{"compound": "La5Sn3", "space_group": "P63/mcm", "method": "r²SCAN", "nearest neighbours (La–Sn) [Å]": 3.27}
{"compound": "Ba3Pd7Cu2", "space_group": "#166", "method": "r²SCAN", "nearest neighbours (Pd–Cu) [Å]": 2.59, "nearest neighbours (Pd–Pd) [Å]": 2.80, "nearest neighbours (Ba–Pd) [Å]": 3.23, "nearest neighbours (Ba–Cu) [Å]": 3.24}
{"compound": "Rb2CoPdO4", "space_group": "#38", "method": "r2SCAN+U", "nearest neighbours (Co–O) [Å]": 1.78, "nearest neighbours (Pd–O) [Å]": 2.00, "nearest neighbours (Rb–O) [Å]": 2.77}
{"compound": "SrCu2GaAl", "space_group": "#129", "method": "r²SCAN", "nearest neighbours (Cu–Al) [Å]": 2.46, "nearest neighbours (Cu–Ga) [Å]": 2.53, "nearest neighbours (Sr–Cu) [Å]": 3.29}
{"compound": "CsNa2Gd2(BO3)(PO4)2", "space_group": "#63", "method": "r²SCAN", "nearest neighbours (B–O) [Å]": 1.37, "nearest neighbours (P–O) [Å]": 1.54, "nearest neighbours (Gd–O) [Å]": 2.28, "nearest neighbours (Na–O) [Å]": 2.34, "nearest neighbours (Cs–O) [Å]": 3.31}
{"compound": "Rb2NaAgSe2", "space_group": "Ibam", "method": "r2SCAN+rVV10", "nearest neighbours (Ag–Se) [Å]": 2.81, "nearest neighbours (Na–Se) [Å]": 2.88, "nearest neighbours (Rb–Se) [Å]": 3.41}
{"compound": "TlAgIrBr6", "space_group": "#149", "method": "r2SCAN+rVV10", "nearest neighbours (Ir–Br) [Å]": 2.49, "nearest neighbours (Ag–Br) [Å]": 2.78, "nearest neighbours (Tl–Br) [Å]": 3.14}
{"compound": "La5NS4", "space_group": "R-3m", "method": "r²SCAN", "nearest neighbours (La–N) [Å]": 2.70, "nearest neighbours (La–S) [Å]": 2.91}
{"compound": "Sc3PdSn3", "space_group": "#12", "method": "r²SCAN", "nearest neighbours (Pd–Sn) [Å]": 2.61, "nearest neighbours (Sc–Sn) [Å]": 2.90}
{"compound": "PaCl4", "space_group": "#141", "method": "r2SCAN+rVV10", "nearest neighbours (Pa–Cl) [Å]": 2.68}
{"compound": "La3PuO4Cl4", "space_group": "Pmm2", "method": "r²SCAN", "nearest neighbours (Pu–O) [Å]": 2.32, "nearest neighbours (La–O) [Å]": 2.38, "nearest neighbours (La–Cl) [Å]": 3.15, "nearest neighbours (Pu–Cl) [Å]": 3.18}
{"compound": "Au2InGe", "space_group": "#166", "method": "r²SCAN", "nearest neighbours (Au–Ge) [Å]": 2.68, "nearest neighbours (Au–In) [Å]": 2.85}